WHfSi₂C₄ (P3m1), N on the C site (next to 4 Si), 1-in-16 replacement | PBEsol | substitution energy -1.5 eV
SrS₂O₆ (R3) | MACE-MPA-0+D3(BJ) (machine-learned potential) | C44 3.30 GPa | isotropic Poisson ratio (VRH) 0.340